Simulation summary

non-crystalline Se₀.₃₄As₀.₂₇Ge₀.₂₁Si₀.₁₈ by DFT-r2SCAN (remark: a learned potential made the glass) => low-frequency dielectric constant 14.721
non-crystalline Hf₀.₅₅Ta₀.₃₄Y₀.₁₁O₂.₁₂ by DFT-r2SCAN (remark: a learned potential made the glass) => low-frequency dielectric constant 19.225
non-crystalline Zn₀.₄₆In₀.₃₈Hf₀.₁₆O₁.₃₅ by DFT-r2SCAN (remark: a learned potential made the glass) => low-frequency dielectric constant 15.986
non-crystalline silicon boron zirconium oxynitride (B/(Si+B+Zr) = 0.34, Zr/(Si+B+Zr) = 0.16, N/(N+O) = 0.05) by DFT-r2SCAN (remark: a learned potential made the glass) => low-frequency dielectric constant 5.722
non-crystalline Al₀.₆₇Ge₀.₁₅Ca₀.₁₃B₀.₀₅O₁.₅₁ by DFT-r2SCAN (remark: a learned potential made the glass) => low-frequency dielectric constant 8.452
amorphous P5Se95 by DFT-r2SCAN (remark: a learned potential made the glass) => low-frequency dielectric constant 8.536
non-crystalline B₀.₅₈Si₀.₃Y₀.₁₂O₁.₆₅ by DFT-r2SCAN (remark: a learned potential made the glass) => low-frequency dielectric constant 5.344
non-crystalline As₀.₃₆S₀.₃₁Sb₀.₂In₀.₁₃ by DFT-r2SCAN (remark: a learned potential made the glass) => low-frequency dielectric constant 26.0
non-crystalline Sn₀.₇₃Ga₀.₁₈Ge₀.₀₉O₁.₉₁ by DFT-r2SCAN (remark: a learned potential made the glass) => low-frequency dielectric constant 14.591
amorphous Sn20.5W6.4Al5.1O67.9 by DFT-r2SCAN (remark: a learned potential made the glass) => low-frequency dielectric constant 12.185
non-crystalline Ge₀.₄₂Se₀.₃₉Sb₀.₁₉ by DFT-r2SCAN (remark: a learned potential made the glass) => low-frequency dielectric constant 23.742
amorphous In41Sn36Ga23 oxide by DFT-r2SCAN (remark: a learned potential made the glass) => low-frequency dielectric constant 14.8
non-crystalline S₀.₈₄As₀.₁₆ by DFT-r2SCAN (remark: a learned potential made the glass) => low-frequency dielectric constant 5.547
amorphous Ge21In19Te60 by DFT-r2SCAN (remark: a learned potential made the glass) => low-frequency dielectric constant 22.700
non-crystalline Zn₀.₈W₀.₁₄In₀.₀₆O₁.₃₁ by DFT-r2SCAN (remark: a learned potential made the glass) => low-frequency dielectric constant 14.6
non-crystalline hafnium aluminum oxynitride (Al/(Hf+Al) = 0.29, N/(N+O) = 0.49) by DFT-r2SCAN (remark: a learned potential made the glass) => low-frequency dielectric constant 20.026
non-crystalline Hf₀.₉₃Ti₀.₀₇Ox by DFT-r2SCAN (remark: a learned potential made the glass) => low-frequency dielectric constant 19.666
amorphous Al72Ti15Te13 oxide by DFT-r2SCAN (remark: a learned potential made the glass) => low-frequency dielectric constant 11.686
non-crystalline aluminum hafnium oxynitride (Hf/(Al+Hf) = 0.48, N/(N+O) = 0.44) by DFT-r2SCAN (remark: a learned potential made the glass) => low-frequency dielectric constant 16.425
non-crystalline Sb-Se (50 at.% Se, balance Sb) by DFT-r2SCAN (remark: a learned potential made the glass) => low-frequency dielectric constant 27.413
amorphous Al53B39Li8 oxide by DFT-r2SCAN (remark: a learned potential made the glass) => low-frequency dielectric constant 6.673
non-crystalline Al₀.₇₆B₀.₂₄Ox by DFT-r2SCAN (remark: a learned potential made the glass) => low-frequency dielectric constant 6.910
non-crystalline Al₀.₅₁Hf₀.₂₆Y₀.₂₃O₁.₆₃ by DFT-r2SCAN (remark: a learned potential made the glass) => low-frequency dielectric constant 13.798
non-crystalline Ti₀.₅₉Si₀.₂₉Hf₀.₁₂O₂ by DFT-r2SCAN (remark: a learned potential made the glass) => low-frequency dielectric constant 15.816